{"formula": "C4H7N5O2", "sg": "P21/c", "xc": "r2SCAN+rVV10", "E_above_hull [meV per atom]": 224, "atomization energy per atom [eV/atom]": 4.53, "mass per unit volume [g/cc]": 1.65}
{"formula": "Na2KCs3I6", "sg": "C2/m, No. 12", "xc": "r2SCAN+rVV10", "E_above_hull [meV per atom]": 49, "atomization energy per atom [eV/atom]": 2.81, "mass per unit volume [g/cc]": 3.81, "heat of formation with spin-orbit effects included [eV/atom]": -1.611}
{"formula": "Fe4OF6", "sg": "P42/nmc", "xc": "r2SCAN+U", "E_above_hull [meV per atom]": 64, "mass per unit volume [g/cc]": 4.72}
{"formula": "LiZrO5P", "sg": "C2/c, No. 15", "xc": "DFT-r2SCAN", "E_above_hull [meV per atom]": 41, "atomization energy per atom [eV/atom]": 6.07, "mass per unit volume [g/cc]": 3.45}
{"formula": "MoSAt", "sg": "F-43m, No. 216", "xc": "r2SCAN+rVV10", "E_above_hull [meV per atom]": 0.0, "mass per unit volume [g/cc]": 7.55, "heat of formation with spin-orbit effects included [eV/atom]": -0.554}
{"formula": "Ag2CaSrP2", "sg": "P-3m1, No. 164", "xc": "DFT-r2SCAN", "E_above_hull [meV per atom]": 11, "atomization energy per atom [eV/atom]": 3.60, "mass per unit volume [g/cc]": 5.09}
{"formula": "Cd5MgCl12", "sg": "C2/m, No. 12", "xc": "r2SCAN+rVV10", "E_above_hull [meV per atom]": 4, "atomization energy per atom [eV/atom]": 2.90, "mass per unit volume [g/cc]": 3.85}
{"formula": "BiPO4", "sg": "P21/m, No. 11", "xc": "DFT-r2SCAN", "E_above_hull [meV per atom]": 0.0, "atomization energy per atom [eV/atom]": 4.93, "mass per unit volume [g/cc]": 6.20, "heat of formation with spin-orbit effects included [eV/atom]": -1.998, "measured": "density = 6.323 g/cm³; BiPO4 (monoclinic, P21/c): formation enthalpy = -2.026 eV/atom"}
{"formula": "stannite-type MnCu2GeSe4", "xc": "DFT-r2SCAN", "E_above_hull [meV per atom]": 8, "atomization energy per atom [eV/atom]": 3.58, "mass per unit volume [g/cc]": 5.31, "measured": "MnCu2GeSe4 (orthorhombic, Pmn21): density = 5.26 g/cm³ (calculated from lattice parameters)"}
{"formula": "UK3O4", "sg": "P2/c, No. 13", "xc": "r2SCAN+U", "E_above_hull [meV per atom]": 0.0, "mass per unit volume [g/cc]": 4.85}
{"formula": "UTl2K3S6", "sg": "P-1, No. 2", "xc": "r2SCAN+rVV10", "E_above_hull [meV per atom]": 50, "atomization energy per atom [eV/atom]": 3.82, "mass per unit volume [g/cc]": 4.88, "heat of formation with spin-orbit effects included [eV/atom]": -1.152}
{"formula": "C4H12AgNSe5", "sg": "Cc", "xc": "r2SCAN+rVV10", "E_above_hull [meV per atom]": 89, "atomization energy per atom [eV/atom]": 3.62, "mass per unit volume [g/cc]": 3.08}
{"formula": "KRb3As2O5", "sg": "Cm, No. 8", "xc": "DFT-r2SCAN", "E_above_hull [meV per atom]": 33, "atomization energy per atom [eV/atom]": 3.79, "mass per unit volume [g/cc]": 3.79}
{"formula": "IrRh2MgO6", "sg": "R3, No. 146", "xc": "DFT-r2SCAN", "E_above_hull [meV per atom]": 65, "atomization energy per atom [eV/atom]": 4.95, "mass per unit volume [g/cc]": 8.17, "heat of formation with spin-orbit effects included [eV/atom]": -1.283, "atomisation energy per atom including spin-orbit effects [eV/atom]": 4.85}
{"formula": "Cs2Cu3VF12", "sg": "C2/m", "xc": "r2SCAN+U", "E_above_hull [meV per atom]": 0.0, "mass per unit volume [g/cc]": 4.31}
{"formula": "PtCuO2", "sg": "Pmna, No. 53", "xc": "r2SCAN+U", "E_above_hull [meV per atom]": 0.0, "mass per unit volume [g/cc]": 10.21, "heat of formation with spin-orbit effects included [eV/atom]": -0.732}